Calculations on bcc molybdenum with isotropic Eliashberg theory in r²SCAN yield a superconducting transition temperature from isotropic Eliashberg theory of 0.7 K. Experiment gives it a superconducting temperature of 0.916 K (bcc). With r²SCAN+rVV10 with HSE06 band edges, we obtain for a B-for-Si substitution in tetragonal SiSe₂ (silicon diselenide) (I4̄2d) (remark: further charges may be stable) an unpaired electron count at charge 0 of 1 and an unpaired electron count at charge -1 of 0.00. With HSE06, we obtain for La6SnS4 (Cmcm) a computed E_gap of 0.00 eV. Calculations on rhombohedral Fr₂LiAl₃F₁₂ (R3̄m) with r2SCAN yield a first-neighbor distance r(Al–F) of 1.75 angstrom, a first-neighbor distance r(Li–F) of 2.07 angstrom and a first-neighbor distance r(Fr–F) of 3.06 angstrom. With PBEsol, we obtain for LiNbO3-type zinc metatitanate (uniaxial strain ε = -1.6% along [11̄00]) a lowest zone-center optical phonon frequency (negative if imaginary) of 124.0 1/cm, a direction-averaged optical dielectric constant of 6.151 and a directionally averaged long-wavelength refractive index of 2.480. Calculations on α-calcium fluoride (uniaxial strain ε = -1.5% along [111]) with r2SCAN yield a lowest zone-center optical phonon frequency (negative if imaginary) of 269.9 1/cm, a lattice thermal conductivity (κ_xx + κ_yy + κ_zz)/3 at 300 K of 12.67 W m⁻¹ K⁻¹, a κ_L perpendicular to c at 300 K of 12.22 W m⁻¹ K⁻¹, a c-axis lattice thermal conductivity at 300 K of 13.57 W m⁻¹ K⁻¹ and a κ_l,avg (300 K, no isotope scattering) of 12.76 W m⁻¹ K⁻¹. Experimentally, unstrained CaF2 (Fm-3m) has a thermal conductivity of 10 W/(m K) (300 K). Experimentally, unstrained CaF2 (cubic, Fm-3m) has a thermal conductivity of 10 W/(m K). Experimentally, unstrained CaF2 (fluorite, Fm-3m) has a thermal conductivity of 9.71 W/(m K). With r2SCAN, we obtain for triclinic ZnAl₂SeS₃ (P1) a peak center of the strongest Raman line of 221 1/cm, a percentage of the total Raman spectral area in the strongest line of 30, a scattering efficiency of the strongest Raman-active phonon of 290 ×10⁻⁹ per cm per sr, a spectrally integrated Raman efficiency (all bands) of 960 ×10⁻⁹ per cm per sr and a mean ε_∞ of 4.96. Calculations on orthorhombic LaRh (111)/rhombohedral copper gallium oxide (011̄2) with r²SCAN+rVV10 yield a shortest film–substrate distance of 2.45 angstrom and an interface dipole of -0.71 eV.